compound, symmetry, case, functional, remark, result
PbBeSSe, Cm, -, PBEsol, -, volume 23.5 Å³/atom
InGaAs2(100) [zincblende (110)] with an Ag(110) overlayer, -, -, r²SCAN+rVV10 with HSE06 band edges, this method failed a lab check: a barrier's change between two metals on one substrate, electron barrier 0.245 eV; hole barrier 0.314 eV
DyZn12 intermetallic, I4/mmm, "(110) slab, terminated by 2 Zn over 2 Zn and 2 Zn", r2SCAN, -, work function 4.64 eV
In3GaAl2N6, P1, -, HSE06, doubtful: it includes the strain energy of another functional's geometry, energy relative to the Pm order with 50% unlike pairs -0.532 meV/atom
sodium copper selenide NaCu6Se4, R-3m, -, r2SCAN, -, resistivity times mean free path along worst axis 336 ×10⁻¹⁶ Ω m²
Zr6NiIn2 intermetallic, P-62m, -, r2SCAN, -, volume 21.6 Å³/atom
sodium nickel fluoride Na2Ni3F8, C2/m, -, r²SCAN+U, -, calculated band gap 5.01 eV
In3AsSe2, I4/mmm, spin-orbit: if heavy, linear response in r²SCAN, -, electron-phonon coupling λ 0.58
Y4Ga2Si5, P2/m, -, r2SCAN, -, plasma frequency 3.73 eV; rms Fermi velocity 6.41 ×10⁵ m/s; resistivity times mean free path 23.9 ×10⁻¹⁶ Ω m²; lowest plasma frequency 3.24 eV; highest plasma frequency 4.52 eV; resistivity times mean free path along best axis 18.1 ×10⁻¹⁶ Ω m²
Cs4K2CuSi2O8, P4_2/mnm, -, r2SCAN, -, mean phonon frequency (Cs) 67 cm-1; mean phonon frequency (K) 144 cm-1; mean phonon frequency (Cu) 208 cm-1; mean phonon frequency (Si) 559 cm-1; mean phonon frequency (O) 415 cm-1
InVTe2O8, P21/c, -, r²SCAN+rVV10, -, hole mass (at 3° from a) 5.5 m_e; hole mass (at 3° from the normal to the ab plane) 7.7 m_e; hole mass (along b) 10 m_e
GaAlP2, I-42d, -, r2SCAN, -, mean Bader basin volume (Ga) 14.7 Å³; mean Bader basin volume (Al) 6.3 Å³; mean Bader basin volume (P) 30.3 Å³
Ge3Te2Se, P-3m1, -, r²SCAN + spin-orbit coupling, "The undoped crystal's own electrons and holes change the coefficient by 10 μV/K or more up to 10¹⁸ per cm³ at 300 K, up to 10¹⁹ at 600 K and up to 10²⁰ at 900 K, and the second set's often at heavier doping and lower temperature too. Those values hang on the gap, and on giving electrons and holes the same relaxation time. r2SCAN usually makes a gap too narrow. HSE06 gives these bands a gap of 0.29 eV", "undoped conductivity over relaxation time (a, 300 K) 0.65 ×10¹⁸ per Ω m s; undoped conductivity over relaxation time (a, 600 K) 3.8 ×10¹⁸ per Ω m s; undoped conductivity over relaxation time (a, 900 K) 11 ×10¹⁸ per Ω m s; undoped conductivity over relaxation time (c, 300 K) 0.45 ×10¹⁸ per Ω m s; undoped conductivity over relaxation time (c, 600 K) 3.3 ×10¹⁸ per Ω m s; undoped conductivity over relaxation time (c, 900 K) 9.7 ×10¹⁸ per Ω m s"
YScFe4 intermetallic, F-43m, -, r2SCAN, -, magnetisation 0.89 T; spin polarisation at Fermi level -63 %
YPt2ZnGa2 intermetallic, P-3m1, -, r2SCAN, -, absorption of a small sphere in water (400 to 700 nm) 24 μm²/μm³; absorption of a small sphere in water (700 to 1350 nm) 4.1 μm²/μm³
thallium aluminum oxide TlAlO2, Fd-3m, electron carriers, r²SCAN + spin-orbit coupling, -, Seebeck coefficient at 900 K (doping 1e+18 per cm³) -584 μV/K; Seebeck coefficient at 900 K (doping 1e+19 per cm³) -389 μV/K; Seebeck coefficient at 900 K (doping 1e+20 per cm³) -221 μV/K; Seebeck coefficient at 900 K (doping 1e+21 per cm³) -150 μV/K
rubidium silver uranium sulfide RbAg2U2S6, P-1, -, r²SCAN+rVV10, -, magnetic moment 0.00 μB/atom
TiHfZn4, F-43m, on the lattice of TiNbZn4, PBEsol, -, magnetic moment 0.31 μB/atom
La3Au4Zn7 intermetallic, C2/m, -, r2SCAN, -, absorption of a small sphere in water (400 to 700 nm) 20 μm²/μm³; absorption of a small sphere in water (700 to 1350 nm) 4.4 μm²/μm³
magnesium nickel vanadium oxide Mg14NiVO16, Pmmm, -, r²SCAN+U shifted to the HSE06 gap, -, refractive index at long wavelengths 1.74; electronic permittivity 3.03; refractive index at 589 nm 1.76; birefringence at long wavelengths 0.019; birefringence at 589 nm 0.023; Abbe number 49
Ba2InO3Cl, P4/nmm, hole transport, r²SCAN + spin-orbit coupling, -, Seebeck coefficient at 900 K (doping 1e+18 per cm³) 664 μV/K; Seebeck coefficient at 900 K (doping 1e+19 per cm³) 466 μV/K; Seebeck coefficient at 900 K (doping 1e+20 per cm³) 270 μV/K; Seebeck coefficient at 900 K (doping 1e+21 per cm³) 114 μV/K
strontium copper antimonide SrCu4Sb2, P4_2/mnm, -, r2SCAN, -, calculated band gap 0.00 eV
m-HfO2, -, C_O-S_O pair, HSE06, C_O–S_O(+6) may not be converged; a level of C_O–S_O may be missing, net spin moment (charge +6) 0 μB
Bi3SbO7, P-1, "O vacancy, site 2i at 0.47 0.38 0.18", r²SCAN with HSE06 band edges, further charges may be stable, emission width at 300 K (hole capture at charge 0) 0.47 eV